Calculated properties

1. YBi₂Te in P4/nmm: r2SCAN+rVV10 volume of the conventional unit cell 249.4 Å³, number of atoms in the cell 8
2. LuIn₃ in Pm3̄m: LDA volume of the conventional unit cell (4 atoms) 88.19 Å³
3. Zn4O(AsO4)2 in P21/c: r2SCAN volume of the conventional unit cell (60 atoms) 716.4 Å³, volume per atom 11.94 Å³
4. YCd in Pm3̄m: optB88-vdW volume of the conventional unit cell 52.56 Å³, number of formula units Z 1
5. BaCuGe₃ in I4mm: PBEsol volume of the conventional unit cell 204.6 Å³, number of atoms in the cell 10, volume per atom 20.46 Å³
6. orthorhombic GdAlO₃: r2SCAN volume of the conventional unit cell 207.4 Å³, number of formula units Z 4
7. Sn₃ZnO₄ in Pmm2: MACE-MPA-0+D3(BJ) (machine-learned potential) volume of the conventional unit cell (8 atoms) 143.9 Å³
8. AuCu₂Sn in Amm2: r2SCAN volume of the conventional unit cell (16 atoms) 255.7 Å³